Computed values

Task: estimate the r2SCAN+D3(BJ)-ATM result for triclinic InLi2RbBr4Cl2 in P-1.
Answer: conventional cell volume 303.6 Å³, number of atoms in the cell 10 and volume per atom 30.36 Å³

Task: estimate the MS-B86bl result for rhombohedral Ca2BN2Cl in R-3m.
Answer: conventional cell volume (hexagonal axes, Z = 3) 333.2 Å³ and volume per atom 18.51 Å³

Q: What does PBEsol give for tetragonal Co5WTi4 in P4/mmm?
A: The conventional cell volume (10 atoms) is 125.9 Å³.

Task: estimate the SG4 result for trigonal MoTiNb4 in P-3m1.
Answer: conventional cell volume (6 atoms) 101.2 Å³ and volume per atom 16.86 Å³